First-principles data

## intermetallic Sc$_3$IrPd$_2$Al$_3$ [P-62m]
DFT-r2SCAN results
E above hull: 34 meV per atom
cohesive energy per atom: 5.17 eV per atom
Fermi-level density of states: 0.61 per eV per atom
bare electronic specific heat coefficient γ: 12.96 mJ/(mol K²)
volumetric mass density: 6.53 g/cm³
formation enthalpy with spin-orbit coupling: -0.925 eV per atom

## L21 SnPd$_2$Tm
DFT-r2SCAN results
remark: 4f levels left out
E above hull: 0.0 meV per atom
Fermi-level density of states: 0.42 per eV per atom
bare electronic specific heat coefficient γ: 3.92 mJ/(mol K²)
volumetric mass density: 11.15 g/cm³
formation enthalpy with spin-orbit coupling: -0.925 eV per atom

## Pt9Cu3B5 [P-62m]
DFT-r2SCAN results
E above hull: 10 meV per atom
cohesive energy per atom: 5.76 eV per atom
Fermi-level density of states: 0.20 per eV per atom
bare electronic specific heat coefficient γ: 8.0 mJ/(mol K²)
volumetric mass density: 15.89 g/cm³
formation enthalpy with spin-orbit coupling: -0.220 eV per atom

## lanthanum palladium silicide (La$_2$Pd$_6$Si) [R-3m]
DFT-r2SCAN results
E above hull: 0.0 meV per atom
cohesive energy per atom: 5.02 eV per atom
Fermi-level density of states: 0.39 per eV per atom
bare electronic specific heat coefficient γ: 8.28 mJ/(mol K²)
volumetric mass density: 9.33 g/cm³

## iron distannide (FeSn2) [Fddd]
DFT-r2SCAN results
E above hull: 159 meV per atom
cohesive energy per atom: 3.57 eV per atom
Fermi-level density of states: 0.40 per eV per atom
bare electronic specific heat coefficient γ: 2.85 mJ/(mol K²)
volumetric mass density: 8.25 g/cm³
formation enthalpy with spin-orbit coupling: 0.163 eV per atom

## intermetallic DyRhSn [P-62m]
DFT-r2SCAN results
remark: 4f levels left out
E above hull: 0.0 meV per atom
Fermi-level density of states: 0.58 per eV per atom
bare electronic specific heat coefficient γ: 4.11 mJ/(mol K²)
volumetric mass density: 10.24 g/cm³
formation enthalpy with spin-orbit coupling: -0.972 eV per atom

## intermetallic MgPtAg$_2$ [P4/mmm]
DFT-r2SCAN results
E above hull: 108 meV per atom
cohesive energy per atom: 3.63 eV per atom
Fermi-level density of states: 0.24 per eV per atom
bare electronic specific heat coefficient γ: 2.24 mJ/(mol K²)
volumetric mass density: 11.03 g/cm³
formation enthalpy with spin-orbit coupling: -0.328 eV per atom

## rock-salt thorium mononitride (ThN) [Fm-3m]
DFT-r2SCAN results
E above hull: 0.0 meV per atom
cohesive energy per atom: 7.09 eV per atom
Fermi-level density of states: 0.51 per eV per atom
bare electronic specific heat coefficient γ: 2.40 mJ/(mol K²)
volumetric mass density: 11.83 g/cm³
formation enthalpy with spin-orbit coupling: -1.721 eV per atom
measured: cohesive energy 1426 kJ/mol (heats of formation), Sommerfeld coefficient 3.12 mJ/(mol K²), density 11.9 g/cm³, formation enthalpy -90.6 kcal/mol, or -1.96 eV/atom (298 K, derived using literature Th3N4 formation enthalpy and assumed heat capacity change, N2 equilibrium pressure)

## potassium rhodium oxide (K$_3$Rh$_2$O$_6$) [R-3]
DFT-r2SCAN results
E above hull: 0.0 meV per atom
cohesive energy per atom: 4.04 eV per atom
Fermi-level density of states: 0.11 per eV per atom
bare electronic specific heat coefficient γ: 2.8 mJ/(mol K²)
volumetric mass density: 3.95 g/cm³

## intermetallic Pd$_2$MnAl [P4/mmm]
DFT-r2SCAN results
E above hull: 29 meV per atom
cohesive energy per atom: 4.46 eV per atom
Fermi-level density of states: 0.40 per eV per atom
bare electronic specific heat coefficient γ: 3.76 mJ/(mol K²)
volumetric mass density: 8.41 g/cm³

## intermetallic ScZrZn$_6$ [P-6m2]
DFT-r2SCAN results
E above hull: 15 meV per atom
cohesive energy per atom: 2.64 eV per atom
Fermi-level density of states: 0.34 per eV per atom
bare electronic specific heat coefficient γ: 6.48 mJ/(mol K²)
volumetric mass density: 6.84 g/cm³

## Gd2FeC2 [C2/m]
DFT-r2SCAN results
E above hull: 28 meV per atom
cohesive energy per atom: 5.85 eV per atom
Fermi-level density of states: 0.48 per eV per atom
bare electronic specific heat coefficient γ: 5.60 mJ/(mol K²)
volumetric mass density: 8.08 g/cm³

## yttrium chromium carbide (Y$_2$Cr$_2$C$_3$) [C2/m]
DFT-r2SCAN results
E above hull: 0.0 meV per atom
cohesive energy per atom: 5.78 eV per atom
Fermi-level density of states: 0.41 per eV per atom
bare electronic specific heat coefficient γ: 6.72 mJ/(mol K²)
volumetric mass density: 5.59 g/cm³

## platinum iridium telluride (Pt$_2$IrTe$_6$) [C2/m]
r2SCAN+rVV10 results
E above hull: 57 meV per atom
cohesive energy per atom: 4.24 eV per atom
Fermi-level density of states: 0.33 per eV per atom
bare electronic specific heat coefficient γ: 6.93 mJ/(mol K²)
volumetric mass density: 9.27 g/cm³
formation enthalpy with spin-orbit coupling: -0.353 eV per atom

## calcium nickel indium germanide (Ca$_3$NiIn$_3$Ge$_2$) [P-62m]
DFT-r2SCAN results
E above hull: 48 meV per atom
cohesive energy per atom: 3.45 eV per atom
Fermi-level density of states: 0.25 per eV per atom
bare electronic specific heat coefficient γ: 5.31 mJ/(mol K²)
volumetric mass density: 5.52 g/cm³

## CsAg2IrCl8 [P-1]
r2SCAN+rVV10 results
E above hull: 45 meV per atom
cohesive energy per atom: 3.05 eV per atom
Fermi-level density of states: 0.41 per eV per atom
bare electronic specific heat coefficient γ: 11.5 mJ/(mol K²)
volumetric mass density: 4.31 g/cm³
formation enthalpy with spin-orbit coupling: -0.958 eV per atom